{"compound": "SiS2", "space_group": "Pna21", "method": "r²SCAN+rVV10", "conventional cell volume (12 atoms) [Å³]": 257.8}
{"compound": "Rh3B2", "space_group": "P63/mmc", "method": "r2SCAN", "conventional cell volume (10 atoms) [Å³]": 112.3}
{"compound": "In4O3", "space_group": "I4/mmm", "method": "OFR2", "conventional cell volume [Å³]": 226.8, "number of formula units Z": 2}
{"compound": "Al3N2P", "space_group": "Imm2", "method": "SevenNet-0 (machine-learned potential)", "conventional cell volume (Z = 2) [Å³]": 158.5, "volume per atom [Å³]": 13.21}